MoVS4 (space group Pmma)
functional: PBE+D3(BJ)
unit cell volume: 201.1 Å³
number of formula units Z: 2

IrPbBaGe2 (space group I4mm, tetragonal)
functional: r²SCAN
unit cell volume (10 atoms): 238.1 Å³

Rb2NH2Cl (space group Pnma, orthorhombic)
functional: r2SCAN+rVV10
unit cell volume: 508.1 Å³
number of atoms in the cell: 24

HAs3O8 (space group P1, triclinic)
functional: r2SCAN+D4
unit cell volume: 147.1 Å³
number of atoms in the cell: 12
volume per atom: 12.26 Å³

MoTa (space group Cmmm, orthorhombic)
functional: LDA
unit cell volume: 63.95 Å³
number of formula units Z: 2
volume per atom: 15.99 Å³

cubic GeTe (space group Fm-3m)
functional: r²SCAN
unit cell volume: 213.4 Å³
number of formula units Z: 4

GaBa4SbO8 (space group Cmmm, orthorhombic)
functional: r²SCAN
unit cell volume: 441.6 Å³
number of formula units Z: 2

Pt2Sr2SiGe5 (space group Amm2, orthorhombic)
functional: MACE-MPA-0 (machine-learned potential)
unit cell volume (20 atoms): 414.5 Å³

wurtzite-stannite ZnCu2SiSe4
functional: r²SCAN
unit cell volume: 338.1 Å³
number of atoms in the cell: 16
volume per atom: 21.13 Å³

Rb2HgBr3Cl (space group Cm)
functional: HSE
unit cell volume: 511.4 Å³
number of formula units Z: 2

ZrSi2Ge3 (space group Cm, monoclinic)
functional: GGA-PBEsol
unit cell volume (Z = 4): 484.3 Å³

Rh2NpAs2 (space group P4/nmm, tetragonal)
functional: GGA-PBE
unit cell volume (Z = 2): 180.4 Å³

HgCs2SiSe4 (space group I-42m, tetragonal)
functional: BLYP
unit cell volume: 581.3 Å³
number of formula units Z: 2
volume per atom: 36.33 Å³

ZnCd3Se4 (space group Pc, monoclinic)
functional: r²SCAN
unit cell volume: 435.9 Å³
number of formula units Z: 2
volume per atom: 27.25 Å³

CdNa2GeO4 (space group Pmm2, orthorhombic)
functional: GGA-PBEsol
unit cell volume: 92.66 Å³
number of formula units Z: 1
volume per atom: 11.58 Å³

GaBaSbF (space group P4/nmm, tetragonal)
functional: r2SCAN+SOC
unit cell volume: 199.0 Å³
number of formula units Z: 2

BeHgS2 (space group P4/mmm, tetragonal)
functional: GGA-PBEsol
unit cell volume (Z = 1): 68.80 Å³
volume per atom: 17.20 Å³

NiVP (space group Pnma, orthorhombic)
functional: r²SCAN
unit cell volume: 139.9 Å³
number of formula units Z: 4

beta-Ti4Bi2O11
functional: r2SCANh
unit cell volume (Z = 2): 411.1 Å³
volume per atom: 12.09 Å³

zinc-blende InN
functional: SevenNet-l3i5 (machine-learned potential)
unit cell volume (Z = 4): 129.5 Å³

TiSiC2 (space group P3m1, trigonal)
functional: PBE+D2
unit cell volume (Z = 1): 46.64 Å³
volume per atom: 11.66 Å³

InYSe3 (space group R3c, rhombohedral)
functional: GGA-PBEsol
unit cell volume (hexagonal axes, 30 atoms): 806.2 Å³

Al3Ga2P3As2 (space group R3m, rhombohedral)
functional: GGA-PBEsol
unit cell volume (hexagonal axes): 638.4 Å³
number of atoms in the cell: 30
volume per atom: 21.28 Å³

Mn2CaO5 (space group Pmmn, orthorhombic)
functional: PET-OMat-S (machine-learned potential)
unit cell volume: 200.6 Å³
number of atoms in the cell: 16

NiNbF8 (space group P-1)
functional: r2SCAN+U+rVV10
unit cell volume (40 atoms): 506.8 Å³

TiZr2S4Se2 (space group Cm, monoclinic)
functional: PET-MAD-S 1.6+D3(BJ) (machine-learned potential)
unit cell volume (Z = 2): 402.4 Å³
volume per atom: 22.36 Å³

Pb3TeO4I2 (space group Amm2, orthorhombic)
functional: GGA-PBEsol
unit cell volume: 437.3 Å³
number of atoms in the cell: 20

CoTe2I4 (space group P2/c, monoclinic)
functional: r2SCAN+U+rVV10
unit cell volume (14 atoms): 509.2 Å³
volume per atom: 36.37 Å³

ReSnSe2Te2 (space group Pm, monoclinic)
functional: rev-vdW-DF2
unit cell volume: 153.3 Å³
number of atoms in the cell: 6

WSeTe (space group P63mc, hexagonal)
functional: PET-MAD-S 1.6+D3(BJ) (machine-learned potential)
unit cell volume (Z = 2): 136.9 Å³

V2TiZr3C6 (space group P3m1, trigonal)
functional: r²SCAN
unit cell volume (12 atoms): 134.0 Å³

SnGeSi (space group C2/m, monoclinic)
functional: PET-MAD-S 1.6 (machine-learned potential)
unit cell volume: 305.4 Å³
number of atoms in the cell: 12